Q: What does DFT (PBE) give for bcc elemental tantalum?
A: The unit cell volume is 36.56 Å³ and the number of atoms in the cell is 2.

Q: What does r2SCAN meta-GGA give for HfTiN (hafnium titanium nitride) (space group Imma)?
A: The unit cell volume (Z = 4) is 169.1 Å³.

Q: What does HSE06 hybrid DFT give for TaPO5 (space group P4/nmm)?
A: The cell volume V is 167.0 Å³ and the number of atoms in the cell is 14.

Q: What does DFT (PBEsol) give for CuInSn (space group R-3m)?
A: The volume of the conventional unit cell (hexagonal axes, Z = 6) is 378.2 Å³.